DFT results

Calculations on the point defect Si<sub>i</sub><sup>×</sup> in SnSi<sub>11</sub> (tin silicide) (space group P31m) (36-atom simulation cell) with DFT-PBEsol yield a calculated gap between filled and empty levels of 0.000 eV.